Computed values

We ran r²SCAN+rVV10 on a-Al0.54Y0.24Si0.22O1.61 (remark: a learned potential made the glass) and found that its lattice vibrational entropy at room temperature is 1.84 k_B per atom and its phonon zero-point energy is 87.4 meV/atom.